Simulation summary

At the r²SCAN level, Au₅Ge₂Bi₂ (C2/m, no. 12) shows a Bi 6s orbital occupancy per atom of 1.9, a Bi 6s-band center vs. EF (occupied states) of -11.12 eV, a Bi 6p orbital occupancy per atom of 3.2 and a Bi 6p-band center vs. EF (occupied states) of -3.03 eV.
According to r²SCAN, CaZr₃N₄ (P6₃/mmc, no. 194) has a Zr 4d orbital occupancy per atom of 2.3, a Zr 4d-band center vs. EF (occupied states) of -4.37 eV, a N 2p orbital occupancy per atom of 4.3 and a N 2p-band center vs. EF (occupied states) of -4.53 eV.